Simulation summary

Cs2SeS [Imm2] was studied in r2SCAN+rVV10, where its net moment per formula unit equals 0.00 μB. CaB2O4(I) was studied in r2SCAN+rVV10, where its net moment per formula unit equals 0.00 μB. HfNbV2Se8 [P2/m] was studied in SCAN (remark: doubtful: the cells may differ in a second way, such as a distortion that only some of them made, so their differences needn't come from the stated change; another spin order may be lower), where its net moment per formula unit equals 2.84 μB. Within r²SCAN, PbCd5Ti7O20 [P1] is found to have a net moment per formula unit of 0.00 μB. Within r²SCAN, BaPd2Zn2 [I4/mmm] is found to have a net moment per formula unit of 0.00 μB. Within r2SCAN+rVV10, NaAg2EuTe4 [I4mm] (remark: the magnetic order is undecided) is found to have a net moment per formula unit of 6.87 μB. NaHfBO4 [Pnma] was studied in HSE, where its net moment per formula unit equals 0.00 μB. Within DD-RSH-CAM, SrMnSO6 [P312] is found to have a net moment per formula unit of 3.00 μB. Within r2SCAN+rVV10, CsAu2UI8 [C2/m] is found to have a net moment per formula unit of 0.00 μB. Within r²SCAN, Na2Si25C24H15I [P1] is found to have a net moment per formula unit of 0.00 μB. La2Ti4O11 [R-3c] was studied in r²SCAN, where its net moment per formula unit equals 0.00 μB. HfTi3N [Pmn21] was studied in r2SCAN+rVV10, where its net moment per formula unit equals 0.00 μB. CrMoMn2Rh12 [I4/mmm] was studied in v2-sregTM (remark: another spin order may be lower), where its net moment per formula unit equals 7.98 μB. Within GGA-PBE, CsBr [Cmcm] is found to have a net moment per formula unit of 0.00 μB. Within r²SCAN, TmTi31C32 [Cm] (remark: 4f moments left out) is found to have a net moment per formula unit of 0.00 μB. PrAg2Zn [Fm-3m] was studied in r²SCAN (remark: 4f moments left out), where its net moment per formula unit equals 0.00 μB. LaCoAs2 [P4/nmm] was studied in HSE (remark: other calculations of this phase find no net moment), where its net moment per formula unit equals 0.77 μB. Within r2SCAN+rVV10, AgHg4O4F [P-1] is found to have a net moment per formula unit of 0.00 μB. Within r²SCAN, Mn2GaGe [P4/mmm] is found to have a net moment per formula unit of 0.00 μB. FePt2Be [P4/mmm] was studied in r²SCAN, where its net moment per formula unit equals 3.61 μB. Zr2TiCo6Sn3 [Immm] was studied in LDA (remark: another spin order may be lower), where its net moment per formula unit equals 4.51 μB. Within LAK, RuIr2TaO8 [Cmm2] (remark: another spin order may be lower) is found to have a net moment per formula unit of 0.99 μB. La3Al [Pm-3m] was studied in r²SCAN, where its net moment per formula unit equals 0.00 μB. BiAlS3 [Cm] was studied in r2SCAN+rVV10, where its net moment per formula unit equals 0.00 μB.